DFT results

DFT-PBEsol gives BaCaMo<sub>4</sub>O<sub>8</sub> (Amm2, No. 38) a conventional cell volume of 325.5 Å³ and a number of formula units Z of 2.
DFT (LDA) predicts that B4Ge (R-3m) has a volume of the unit cell (hexagonal axes) of 418.1 Å³ and a number of atoms in the cell of 45.
MACE-MPA-0 (machine-learned potential) predicts that LaAuZnAs<sub>2</sub> (P3m1, No. 156) has a unit cell volume (5 atoms) of 115.3 Å³.
r2SCAN+D3(BJ) gives NbSn<sub>4</sub>S<sub>6</sub>Se<sub>4</sub> (P3m1, No. 156) a cell volume V (15 atoms) of 352.2 Å³.
EAM (force field) predicts that TaNiCuAl (F-43m, No. 216) has a unit cell volume of 223.4 Å³, a number of formula units Z of 4 and a volume per atom of 13.96 Å³.
WC predicts that 2H delafossite silver aluminate has a conventional cell volume of 88.80 Å³ and a number of atoms in the cell of 8.
PET-MAD-S 1.6 (machine-learned potential) gives AgIn<sub>2</sub>AsTe<sub>2</sub> (I-4m2, No. 119) a cell volume (Z = 2) of 384.0 Å³.
DFT (LDA) predicts that RbPF6 (R-3) has a unit cell volume (hexagonal axes, Z = 3) of 309.6 Å³ and a volume per atom of 12.90 Å³.
DFT-HSE06 predicts that Ti2MoSi (Ama2) has a unit cell volume (16 atoms) of 237.9 Å³ and a volume per atom of 14.87 Å³.
DFT-r2SCAN predicts that Fe2GaSi (P4/mmm) has a unit cell volume (4 atoms) of 43.54 Å³.
DFT-r2SCAN gives Ag5Se2F2 (C2/m) a conventional cell volume of 365.8 Å³ and a number of atoms in the cell of 18.
PET-OMat-S+D3(BJ) (machine-learned potential) gives Cd<sub>2</sub>Ca<sub>2</sub>AsPCl<sub>2</sub> (Pmm2, No. 25) a cell volume of 219.2 Å³ and a number of atoms in the cell of 8.
DFT-PBEsol gives Hg<sub>2</sub>P<sub>3</sub>Cl (C2/c, No. 15) a volume of the conventional unit cell (24 atoms) of 519.5 Å³.
r2SCAN+D3(BJ)-ATM predicts that Sc<sub>3</sub>Ga<sub>2</sub>Al<sub>2</sub>N<sub>7</sub> (R3m, No. 160) has a cell volume V (hexagonal axes, 42 atoms) of 413.6 Å³.
DFT-HSE06 gives Li2ZnGeS4 (Pmn21, orthorhombic) a unit cell volume of 320.5 Å³, a number of formula units Z of 2 and a volume per atom of 20.03 Å³.
r2SCAN+rVV10 gives TlAg<sub>4</sub>VO<sub>4</sub> (F-43m, No. 216) a volume of the conventional unit cell (Z = 4) of 650.0 Å³ and a volume per atom of 16.25 Å³.
DFT-r2SCAN gives HfFe6Ge6 (Immm) a unit cell volume (26 atoms) of 359.6 Å³.
r2SCAN+rVV10 predicts that TlLaTe<sub>2</sub> (R-3m, No. 166) has a unit cell volume (hexagonal axes, 12 atoms) of 448.1 Å³.
DFT-r2SCAN gives Cs2ThBr2I4 (C2/m, monoclinic) a cell volume of 836.8 Å³, a number of formula units Z of 2 and a volume per atom of 46.49 Å³.
DFT-PBEsol gives zirconium dodecaboride (Fm-3m, No. 225) a cell volume V (Z = 4) of 399.7 Å³.
HSEsol gives TaSiGe (P3<sub>1</sub>12, No. 151) a conventional cell volume of 133.8 Å³ and a number of formula units Z of 3.
DFT-r2SCAN gives Sr<sub>3</sub>Au<sub>6</sub>Zn<sub>3</sub>AlGa<sub>2</sub> (F222, No. 22) a cell volume (Z = 4) of 1292 Å³.
DFT-r2SCAN predicts that Ti2Cr2C3 (C2/m) has a cell volume V (14 atoms) of 145.4 Å³ and a volume per atom of 10.39 Å³.
DFT-PBE gives Ga<sub>5</sub>Al<sub>3</sub>N<sub>8</sub> (P3m1, No. 156) a volume of the conventional unit cell of 181.4 Å³ and a number of formula units Z of 1.